First-principles data

1. Mn$_{4}$Li$_{6}$TeF$_{12}$ [I-43m]: r2SCAN+U total spin moment 0.00 μB/formula unit
2. LiPt6Be [R-3]: DFT (r2SCAN) magnetic moment per formula unit 0.00 μB
3. NaBaAgVSe4 [I-4]: r2SCAN+rVV10 (remark: another spin order may be lower) total magnetic moment 1.00 μB per formula unit
4. MoVCrO$_{7}$ [P-1]: DFT (PBE) net magnetic moment 0.00 μB/formula unit
5. Ga$_{3}$Co$_{4}$Fe [P4/mmm]: HSE12s (remark: other calculations of this phase find no net moment) magnetic moment 10.91 μB per formula unit
6. brownmillerite GaScSr$_{2}$O$_{5}$: DFT (r2SCAN) total spin moment 0.00 μB/formula unit
7. Ti$_{4}$AgS$_{8}$ [P2/m]: r2SCAN+rVV10 total spin moment 0.00 μB per formula unit
8. Sn$_{2}$Cu$_{3}$O$_{5}$ [P1]: HSE06+D3 net moment 0.00 μB/formula unit
9. ZnNi$_{2}$La$_{2}$ [Immm]: DFT (PBEsol) magnetic moment 0.00 μB per formula unit
10. W3VN4 [P3m1]: AM05 total magnetic moment 0.00 μB/formula unit
11. Ni$_{12}$Nb$_{2}$P$_{7}$ [P-6]: DFT (PBE) net magnetic moment 0.00 μB/formula unit
12. MnScS$_{3}$ [Pnma]: hybrid DFT (HSE06) (remark: another spin order may be lower) net moment per formula unit 4.0 μB
13. Ti$_{4}$N [Pm-3m]: DFT (r2SCAN) total moment μ$_{tot}$ 0.00 μB per formula unit
14. SnIn$_{2}$ [P-3m1]: r2SCAN+rVV10 total spin moment 0.00 μB/formula unit
15. Pa3Tc2CoSn3 [P-62m]: DFT (r2SCAN) total spin moment per formula unit 0.00 μB
16. CrMoB$_{2}$ [I-4m2]: DFT (r2SCAN) net moment per formula unit 0.00 μB
17. GaMn$_{2}$V [I4/mmm]: r2SCAN+rVV10 (remark: doubtful; another spin order may be lower) net moment per formula unit 4.45 μB
18. kesterite-type copper zinc germanium selenide: DFT (r2SCAN) magnetic moment 0.00 μB/formula unit
19. Rh$_{2}$MoB$_{2}$ [P3$_{1}$]: DFT (r2SCAN) magnetic moment per formula unit 0.00 μB
20. beryllium silicon nitride [P3m1]: DFT (r2SCAN) net magnetic moment 0.00 μB/formula unit
21. V$_{3}$AsN [Cmcm]: r2SCAN+rVV10 total magnetic moment 0.00 μB per formula unit
22. Ti3Cu2ZnGa6 [P4/mmm]: r2SCAN+rVV10 net moment 0.00 μB/formula unit
23. zirconium dibromide [P-1]: r2SCAN+rVV10 magnetic moment 0.00 μB/formula unit
24. Al$_{3}$ScN$_{4}$ [Pmn2$_{1}$]: DFT (PBEsol) net moment 0.00 μB/formula unit